compound; space group; system; theory; remark; result; measured
Co4Ni2Pt3; C2/m, monoclinic; -; PET-OMat-S (machine-learned potential); -; incompressibility 208 GPa; -
CrB-type TaB; -; -; DFT-r2SCAN; -; "density ρ 14.18 g/cm³; energy relative to competing phases -69 meV atom⁻¹; cohesive energy of the solid 7.96 eV per atom; density of states at the Fermi energy 0.20 per eV per atom"; density = 14.204 g/cm³ (X-ray density)
ordered Zr0.5Ti0.5As0.5P0.5; P-6m2, hexagonal; -; DFT-r2SCAN; -; interband ε2 averaged over 800–2500 nm 35; -
Cu3(SeO3)2Cl2; C2/m, monoclinic; -; r2SCAN+rVV10; -; elastic constant C46 -3.9 GPa; -
Pa2HfSiN2; I4_1/amd, tetragonal; -; DFT-r2SCAN; -; "density ρ 12.25 g/cm³; energy relative to competing phases 57 meV atom⁻¹; cohesive energy of the solid 6.98 eV per atom; density of states at the Fermi energy 0.53 per eV per atom"; -
BaLaAgSeS2; Cmcm, orthorhombic; hole carriers; r2SCAN+SOC; -; "Seebeck coefficient S at T = 900 K and doping concentration 1e+18 cm⁻³ 718 uV/K; Seebeck coefficient S at T = 900 K and doping concentration 1e+19 cm⁻³ 520 uV/K; Seebeck coefficient S at T = 900 K and doping concentration 1e+20 cm⁻³ 326 uV/K; Seebeck coefficient S at T = 900 K and doping concentration 1e+21 cm⁻³ 152 uV/K"; -
ordered AuGaSe1.5S0.5; C2, monoclinic; -; DFT-r2SCAN; -; "electron density-of-states effective mass 0.54 m0; conduction band effective density of states Nc at 300 K 1e+19 per cm³; energy distance from the lowest conduction band to the next 0.67 eV; hole effective mass 1.5 m0; mh* (DOS) 3.5 m0; 300 K effective density of valence-band states NV 1.6e+20 per cm³"; -
CuHgPdO4; Imma, orthorhombic; -; DFT-r2SCAN; -; effective mass of electrons 0.44 m0; -
Na2SeO3; P2_1/c, monoclinic; -; r2SCAN+rVV10; -; "density ρ 3.58 g/cm³; energy relative to competing phases -119 meV atom⁻¹; cohesive energy of the solid 3.86 eV per atom"; density = 3.4 g/cm³ (monoclinic)
MnOF; C2/m; at 300 K; r2SCAN+U; -; "median group velocity of heat-carrying phonons along the direction of highest thermal conductivity 3.2 km/s; median τph (heat carriers, highest-κ direction) 5.7 ps"; -
monoclinic HfO2; P2_1/c, monoclinic; C-for-O substitution adjacent to the H interstitial; PBE0; -; "binding energy of the complex for (C_O-H_i)³⁺ formed from C_O²⁺ + H_i⁺ (positive means attraction) 1.05 eV; binding energy of the complex for (C_O-H_i)⁺ formed from C_O⁰ + H_i⁺ (positive means attraction) 1.86 eV; binding energy of the complex for (C_O-H_i)⁻ formed from C_O²⁻ + H_i⁺ (positive means attraction) 1.93 eV; binding energy of the complex for (C_O-H_i)³⁻ formed from C_O²⁻ + H_i⁻ (positive means attraction) -0.19 eV"; -
LaAgW2O8; P-1, triclinic; -; r2SCAN+SOC; -; "valence-band spin splitting 0.00 meV; VB spin-splitting coefficient α 0.00 eV Å; spin-orbit-induced spin splitting in the conduction band 0.00 meV; conduction-band spin-splitting coefficient α 0.00 eV Å"; -
PaAsSe; P4/nmm, tetragonal; -; MACE-MPA-0 (machine-learned potential); without LO-TO splitting; highest Γ-point phonon frequency 167 1/cm; -
GaCrF3; P-1, triclinic; -; r2SCAN+U+rVV10; -; "effective mass of electrons at an angle of 3° to [110] 0.20 m0; effective mass of electrons at an angle of 5° to [011] 6.0 m0; effective mass of electrons at an angle of 20° to [1−11] 13 m0"; -
La2Ni4CoSi3; P-4m2; -; DFT-PBEsol; -; cell volume per atom 16 Å³ per atom; -
LaFeAl; C2/m, monoclinic; -; DFT-r2SCAN; -; "modulus of rigidity 31.0 GPa; tensile modulus 78.6 GPa; transverse contraction ratio 0.27; density ρ 5.62 g/cm³; hydrostatic bulk modulus 53.9 GPa; universal elastic anisotropy index 2.0"; -
SrLa2S2F4; I4/mmm, tetragonal; (100) surface, 4.0 Å thin film; HISS; -; calculated E_gap 4.8 eV; -
InNbO4; Pnc2, orthorhombic; hole carriers; r2SCAN+SOC; -; "highest power factor normalised by the relaxation time at 300 K 16 ×10¹⁰ W/(m K² s); highest power factor normalised by the relaxation time at 600 K 28 ×10¹⁰ W/(m K² s); highest power factor normalised by the relaxation time at 900 K 34 ×10¹⁰ W/(m K² s)"; -
amorphous Ge32Si33Te35; -; -; r2SCAN+rVV10; "a learned potential made the glass; this method failed its lab check; its conductivities tend to be low"; κAF(600 K) 0.180 W m-1 K-1; -
Co2Ni4Cu3Pt; C2; -; DFT-r2SCAN; -; cell volume per atom 11 Å³ per atom; -
C14H9Cl2NO; P2_1, monoclinic; -; r2SCAN+rVV10; -; "mean Bader atomic volume of carbon 10.1 Å^3; mean Bader atomic volume of hydrogen 6.4 Å^3; mean Bader atomic volume of oxygen 18.2 Å^3; mean Bader atomic volume of nitrogen 10.8 Å^3; mean Bader atomic volume of chlorine 29.9 Å^3"; -
SrZnSb; C2/m, monoclinic; -; r2SCAN+rVV10; -; "energy above the convex hull 90 meV atom⁻¹; cohesive energy of the solid 2.91 eV per atom; density ρ 5.22 g/cm³; formation energy per atom including spin-orbit coupling -0.769 eV per atom"; -
Ag2MgGeS4; Pmn2_1, orthorhombic; -; r2SCAN+SOC; -; intrinsic Seebeck coefficient at 900 K -597 uV/K; -
YMoN3; Ama2, orthorhombic; -; DFT-r2SCAN; -; static dielectric constant ε0 24; -
Cu2SiTe2Se; Imm2, orthorhombic; -; r2SCAN+rVV10; -; ΔHf -0.1 eV per atom; -
TaMoW6; Cmmm; -; DFT-PBEsol; -; incompressibility 305 GPa; -
Ag4AuZn4; I4/mmm; -; DFT-r2SCAN; -; "modulus of rigidity 21.6 GPa; tensile modulus 60.8 GPa; transverse contraction ratio 0.41; density ρ 10.4 g/cm³; hydrostatic bulk modulus 108 GPa; universal elastic anisotropy index 23"; -
ZrRh5As; P4/mmm, tetragonal; -; DFT-r2SCAN; -; "electron occupation of the 4p subshell per arsenic atom 3.4; mean energy of the filled arsenic 4p states measured from the Fermi level -4.97 eV"; -
Ca2LaRh; Cmcm, orthorhombic; -; DFT-r2SCAN; -; "electric field gradient (EFG) Vzz at calcium nuclei 0.75 ×10²¹ V/m²; EFG asymmetry parameter η at the Ca site 0.53; magnitude of the Ca quadrupole coupling constant 0.745 MHz; Ca NQR frequency ν_NQR (highest line) 0.155 MHz; electric field gradient (EFG) Vzz at lanthanum nuclei -2.84 ×10²¹ V/m²; EFG asymmetry parameter η at the La site 0.42"; -
Sr3MoO6; C2/m, monoclinic; at 10 gigapascals; DFT-r2SCAN; -; cell volume per atom 14 Å³ per atom; -
β-Si3N4; P63/m; B on Si's site next to a vacancy of N; DFT-HSE06; -; "magnetic moment (q = +2) 0 Bohr magnetons; magnetic moment (q = 0) 0 Bohr magnetons"; -
HfPtAl; P-62m, hexagonal; -; DFT-r2SCAN; -; "superconducting gap parameter Δ 0.59 meV; relative spread of the superconducting gap 24 %; London length λL 73 nm; coherence length in the superconducting state 69 nm; phonon-enhanced Sommerfeld coefficient 9.0 mJ/(K² mol of formula units); electronic density of states N(EF) for both spin directions 0.74 per eV per atom"; -